Computed values

LDA predicts that the (111) surface of L12 MnPd3 (Pm-3m) (11.1 Å film) (remark: doubtful: it includes the strain energy of another functional's geometry) has a surface energy γ of 1.94 J/m2.

r2SCAN with HSE06 band edges gives YPd3 on GaP(110) (remark: this method failed its lab check) an n-type SBH of 1.50 eV and a p-type SBH of 0.73 eV.

rMS-RPBEl predicts that a neutral interstitial hydrogen atom (H_i) in YAgZrS4 (#74) (28-atom cell, chemical potentials of the pure elements) (remark: doubtful: it includes the strain energy of another functional's geometry) has an energy of formation of 1.15 eV.

r2SCAN gives YFeCoSi2 (#119) an electronic density of states at the Fermi level N(EF) of 0.42 per eV per atom.